Calculated properties

Sr6Ge5N2 [Pmmn] / DFT (r2SCAN) / frequency of the highest phonon mode 649 cm⁻¹ / first moment of the normalized phonon density of states 168 cm⁻¹ / first-moment Debye temperature 323 K / width of the widest forbidden frequency range between phonon bands 204 cm⁻¹ / ZPVE 31.3 meV per atom / cv at 298 K 0.329 J/(g K)
RuFeTiGe [F-43m, No. 216] / DFT (r2SCAN) / frequency of the highest phonon mode 364 cm⁻¹ / highest zone-centre LO frequency 350 cm⁻¹ / first moment of the normalized phonon density of states 226 cm⁻¹ / first-moment Debye temperature 434 K / width of the widest forbidden frequency range between phonon bands 0 cm⁻¹ / ZPVE 42.1 meV per atom
beta-NiC2O4 / r2SCAN+U / frequency of the highest phonon mode 1750 cm⁻¹ / highest zone-centre LO frequency 1750 cm⁻¹ / first moment of the normalized phonon density of states 628 cm⁻¹ / first-moment Debye temperature 1204 K / width of the widest forbidden frequency range between phonon bands 402 cm⁻¹ / ZPVE 116.7 meV per atom
orthorhombic Bi2SiO5 [Cmc21, No. 36] / DFT (r2SCAN) / frequency of the highest phonon mode 1075 cm⁻¹ / highest zone-centre LO frequency 1075 cm⁻¹ / first moment of the normalized phonon density of states 367 cm⁻¹ / first-moment Debye temperature 704 K / width of the widest forbidden frequency range between phonon bands 182 cm⁻¹ / ZPVE 68.2 meV per atom
antifluorite Li2S / DFT (r2SCAN) / frequency of the highest phonon mode 512 cm⁻¹ / highest zone-centre LO frequency 469 cm⁻¹ / first moment of the normalized phonon density of states 301 cm⁻¹ / first-moment Debye temperature 577 K / width of the widest forbidden frequency range between phonon bands 6 cm⁻¹ / ZPVE 55.9 meV per atom
ZnBa2P2 [Ibam, No. 72] / r2SCAN+rVV10 / frequency of the highest phonon mode 287 cm⁻¹ / highest zone-centre LO frequency 283 cm⁻¹ / first moment of the normalized phonon density of states 145 cm⁻¹ / first-moment Debye temperature 278 K / width of the widest forbidden frequency range between phonon bands 0 cm⁻¹ / ZPVE 27.0 meV per atom
SrC2-II [C2/c] / DFT (r2SCAN) / frequency of the highest phonon mode 1918 cm⁻¹ / first moment of the normalized phonon density of states 381 cm⁻¹ / first-moment Debye temperature 732 K / width of the widest forbidden frequency range between phonon bands 1561 cm⁻¹ / ZPVE 70.9 meV per atom / cv at 298 K 0.551 J/(g K)
HgAg2GeTe2S2 [Fmm2, No. 42] / r2SCAN+rVV10 (remark: has imaginary modes; may be too low, without LO-TO splitting) / frequency of the highest phonon mode 351 cm⁻¹
GaAgGeS4 [I-4, No. 82] / DFT (r2SCAN) / frequency of the highest phonon mode 411 cm⁻¹ / highest zone-centre LO frequency 411 cm⁻¹ / first moment of the normalized phonon density of states 213 cm⁻¹ / first-moment Debye temperature 408 K / width of the widest forbidden frequency range between phonon bands 69 cm⁻¹ / ZPVE 39.6 meV per atom
FeN4H10S2O8 [P-1, No. 2] / r2SCAN+U+rVV10 / frequency of the highest phonon mode 3469 cm⁻¹ / highest zone-centre LO frequency 3469 cm⁻¹ / first moment of the normalized phonon density of states 1054 cm⁻¹ / first-moment Debye temperature 2021 K / width of the widest forbidden frequency range between phonon bands 1378 cm⁻¹ / ZPVE 195.9 meV per atom
Rb2NiCl6 [Fm-3m] / r2SCAN+U+rVV10 / frequency of the highest phonon mode 368 cm⁻¹ / highest zone-centre LO frequency 368 cm⁻¹ / first moment of the normalized phonon density of states 164 cm⁻¹ / first-moment Debye temperature 315 K / width of the widest forbidden frequency range between phonon bands 44 cm⁻¹ / ZPVE 30.5 meV per atom
Ru4Al3B2 [P4/mmm] / DFT (r2SCAN) / frequency of the highest phonon mode 661 cm⁻¹ / first moment of the normalized phonon density of states 305 cm⁻¹ / first-moment Debye temperature 586 K / width of the widest forbidden frequency range between phonon bands 0 cm⁻¹ / ZPVE 56.8 meV per atom / cv at 298 K 0.364 J/(g K)
AuPdTeO6 [C2/c, No. 15] / DFT (r2SCAN) / frequency of the highest phonon mode 672 cm⁻¹ / highest zone-centre LO frequency 668 cm⁻¹ / first moment of the normalized phonon density of states 367 cm⁻¹ / first-moment Debye temperature 704 K / width of the widest forbidden frequency range between phonon bands 126 cm⁻¹ / ZPVE 68.2 meV per atom
Ca2OTe [P4/nmm, No. 129] / DFT (r2SCAN) / frequency of the highest phonon mode 519 cm⁻¹ / highest zone-centre LO frequency 519 cm⁻¹ / first moment of the normalized phonon density of states 206 cm⁻¹ / first-moment Debye temperature 394 K / width of the widest forbidden frequency range between phonon bands 0 cm⁻¹ / ZPVE 38.2 meV per atom
orthorhombic PbCsCl3 [Pnma, No. 62] / r2SCAN+rVV10 / frequency of the highest phonon mode 251 cm⁻¹ / first moment of the normalized phonon density of states 91 cm⁻¹ / first-moment Debye temperature 175 K / width of the widest forbidden frequency range between phonon bands 8 cm⁻¹ / ZPVE 16.9 meV per atom / cv at 298 K 0.273 J/(g K) [expt.: PbCsCl3 (cubic perovskite, Pm-3m): Debye temperature = 119 K (single crystal, 323 K, from elastic constants, isotropic Hill average from single-crystal elastic constants, ultrasonic pulse)]
TaBaF7 [Pa-3, No. 205] / DFT (r2SCAN) / frequency of the highest phonon mode 651 cm⁻¹ / highest zone-centre LO frequency 651 cm⁻¹ / first moment of the normalized phonon density of states 283 cm⁻¹ / first-moment Debye temperature 544 K / width of the widest forbidden frequency range between phonon bands 83 cm⁻¹ / ZPVE 52.7 meV per atom